With DFT (r2SCAN), we obtain for Ni and Pt on each other's sites in NiPtSi2 (P21/m) (charge: 0) an energy to exchange two nearby atoms of 0.18 eV.
With DFT (r2SCAN), we obtain for the V_Y–H_i complex in C-type yttrium(III) oxide (remark: the host may rearrange around v_Y–H_i(+1)) a binding energy (positive if they attract) (v_Y(0) + H_i(+1) → v_Y–H_i(+1)) of 1.19 eV.
Calculations on AlB2-type CrB2 (P6/mmm) (at 300 K) with DFT (r2SCAN) yield a cubic forces at classical thermal displacements percent of harmonic of 14, a four phonon percent of heat carrying phonons scattering of 5 and a tunnelling percent of conductivity of 0.00.
Calculations on LaGaTiO5 (C2/c) with DFT (r2SCAN) yield an electron effective mass of 1.70 m_e.
Calculations on Ir7Ni (Fm-3m) (+3% uniaxial strain parallel to [110]) with PBEsol+DMFT yield a largest lasting moment of a d shell in the paramagnet of 0.329 μB, a largest instantaneous moment of a d shell of 1.040 μB and a mass enhancement of the quasiparticles of 1.194.
With r²SCAN+rVV10, we obtain for SiO2–GeO2–TiO2–BaO glass (50 mol% SiO2, 22 mol% GeO2, 22 mol% TiO2, 6 mol% BaO) (remark: a learned potential made the glass) a Cahill-Pohl minimum thermal conductivity at 300 K of 0.86 W/(m K), a Cahill-Pohl minimum thermal conductivity at high temperature of 0.94 W/(m K), a longitudinal speed of sound of 4.67 km/s and a transverse speed of sound of 2.74 km/s.
Calculations on Ba2TeI2 (P-3m1) with r²SCAN+rVV10 yield a hole mass (in the ab plane) of 1.5 m_e and a hole mass (along c) of 1.5 m_e.
With r²SCAN+rVV10, we obtain for orthorhombic silicon diphosphide (Pnma) an electron effective mass of 0.40 m_e.
Calculations on chalcopyrite BeSiAs2 with DFT (r2SCAN) yield a calculated band gap of 1.32 eV.
Calculations on SrPb2Br6·5H2O (C2/c) with DFT (r2SCAN) yield a field gradient Vzz (Sr) of 2.93 ×10²¹ V/m², a field gradient's asymmetry (Sr) of 0.58, a quadrupole coupling size (Sr) of 21.6 MHz, a highest NQR line (Sr) of 3.50 MHz, a field gradient Vzz (Pb) of 5.73 ×10²¹ V/m² and a field gradient's asymmetry (Pb) of 0.50.
Calculations on the (001) surface plane of monocalcium gallate (CaGa2O4) (P2_1/c) (terminated by 2 O, with O, O, CaGa, CaGa, Ga, Ga, O, O, 2 O, 2 O, O, O, Ga, Ga, CaGa and Ga beneath) with DFT (r2SCAN) yield a filled surface states above valence top of 1.53 eV, an empty surface states below conduction bottom of 0.28 eV and a tensile surface stress averaged over directions of -0.7 N/m.
With r²SCAN+rVV10, we obtain for CH on MoSi2N4 a binding energy of 16.9 meV/Å², a spacing of 2.68 Å and an interface dipole of 0.0743 eV.
With r²SCAN+rVV10, we obtain for amorphous Sb16Ge14Se53Te17 (remark: a learned potential made the glass) a density of 4.885 g/cm³, a Young's modulus of 17.299 GPa, a mean coordination of 2.503, a mean bond length of 2.547 Å and a formation energy of -0.134 eV/atom.
With hybrid DFT (HSE06), we obtain for In4C3 (R-3m) (remark: without LO-TO splitting) a highest zone-center phonon of 555 cm-1.
With DFT (r2SCAN), we obtain for Ta3V8Al (P3m1) a nearest neighbours (V–V) of 2.45 Å, a nearest neighbours (Ta–V) of 2.91 Å and a nearest neighbours (V–Al) of 2.91 Å.
With hybrid DFT (HSE06), we obtain for ordered Cs0.5Na0.5N2 (I4_1/amd) a sizes of the largest moments within atomic spheres (N) of 0.12 μB.
Calculations on Ag3SiF7 (Cm) with r²SCAN+SOC (remark: The undoped crystal's own electrons and holes change the coefficient by 10 μV/K or more up to 10¹⁸ per cm³ at 900 K, and the second set's often at heavier doping and lower temperature too. Those values hang on the gap, and on giving electrons and holes the same relaxation time. r2SCAN usually makes a gap too narrow. HSE06 gives these bands a gap of 2.96 eV; The holes are so heavy that they may hop rather than move in bands, which the calculation assumes) yield a undoped Seebeck coefficient (900 K) of -841 μV/K.
With DFT (r2SCAN), we obtain for NaCu2VS4 (P-42m) a volume of 24.6 Å³/atom.
With DFT (r2SCAN), we obtain for BaGa2As2O7 (R32) an electrons per atom (filled shells, Ba 5p) of 5.9, a band centre from the valence band top (filled shells, Ba 5p) of -10.91 eV, an electrons per atom (filled shells, Ga 4s) of 0.5, a band centre from the valence band top (filled shells, Ga 4s) of -6.07 eV, an electrons per atom (filled shells, Ga 4p) of 0.8 and a band centre from the valence band top (filled shells, Ga 4p) of -3.61 eV.
With hybrid DFT (HSE06), we obtain for a random solid solution of AgGaxIn1−xO2 (x = 0.1) (R-3m) a calculated band gap with spin-orbit coupling of 1.62 eV, a least direct gap at the points calculated of 2.58 eV and a calculated gap bowing of 0.29 eV.
With DFT (r2SCAN), we obtain for KNa2PuO5 (Immm) an energy above hull of 23 meV/atom, a cohesive energy of 4.52 eV/atom, a density of 4.94 g/cm³ and a formation energy with spin-orbit coupling of -2.310 eV/atom.
Calculations on BiGa3(BO3)4 (R32) with hybrid DFT (HSE06) yield a calculated band gap of 5.43 eV.
Calculations on wolframite-type MnMoO4 (P2/c) with r²SCAN+U and HSE06 yield a highest polar longitudinal frequency of 875 cm-1.
With r²SCAN+SOC, we obtain for valence-band holes in monoclinic barium bismuth oxide (C2/m) (remark: The undoped crystal's own electrons and holes change the coefficient by 10 μV/K or more up to 10¹⁸ per cm³ at 300 K, up to 10²⁰ at 600 K and up to 10²⁰ at 900 K, and the second set's often at heavier doping and lower temperature too. Those values, of which some even have their sign reversed, hang on the gap, and on giving electrons and holes the same relaxation time. r2SCAN usually makes a gap too narrow. HSE06 gives these bands a gap of 0.59 eV) a Seebeck coefficient at 600 K (doping 1e+18 per cm³) of -49 μV/K, a Seebeck coefficient at 600 K (doping 1e+19 per cm³) of 102 μV/K, a Seebeck coefficient at 600 K (doping 1e+20 per cm³) of 287 μV/K and a Seebeck coefficient at 600 K (doping 1e+21 per cm³) of 108 μV/K.
Calculations on C16H10N2OS (P-1) with r²SCAN+rVV10 yield a formation energy of 0.07 eV/atom.
With DFT (r2SCAN), we obtain for MnCo (Pm-3m) (+4.5% uniaxial strain parallel to [001]) a calculated band gap of 0.00 eV.
With r²SCAN+rVV10, we obtain for CsCeNiS3 (Cmcm) a magnetic moment of 0.00 μB/atom.
With DFT (r2SCAN), we obtain for Ga substituting for Al in AlN (P42/mnm) (1 in 32) a substitution energy of 2.05 eV.
Calculations on C7H3Br2N (C2/m) with r²SCAN+SOC yield a valence spin splitting of 0.00 meV, a valence spin splitting coefficient α of 0.00 eV Å, a conduction spin splitting of 0.00 meV and a conduction spin splitting coefficient α of 0.00 eV Å.
With r²SCAN+SOC, we obtain for valence-band holes in Sr7CaPd2O12 (R32) a Seebeck coefficient at 600 K (doping 1e+18 per cm³) of 722 μV/K, a Seebeck coefficient at 600 K (doping 1e+19 per cm³) of 524 μV/K, a Seebeck coefficient at 600 K (doping 1e+20 per cm³) of 330 μV/K and a Seebeck coefficient at 600 K (doping 1e+21 per cm³) of 161 μV/K.
With PBEsol+DMFT, we obtain for a 2D sheet of ordered PdSe0.5S1.5 (Pc) (layer count 1) a largest lasting moment of a d shell in the paramagnet of 0.000 μB and a largest instantaneous moment of a d shell of 0.817 μB.
Calculations on C4H14O8P2Zn (C2/c) with r²SCAN+rVV10 yield an elastic constant (C46) of -5.8 GPa.